Simulation summary

Formula	Symmetry	Theory	Mean Bader basin volume (Fe) [Å³]	Mean Bader basin volume (C) [Å³]	Mean Bader basin volume (O) [Å³]	Mean Bader basin volume (N) [Å³]	Mean Bader basin volume (H) [Å³]	Mean Bader basin volume (S) [Å³]
triclinic C12H16FeN6O2S2	P-1	r2SCAN+rVV10	7.8	9.6	15.6	14.3	5.1	30.2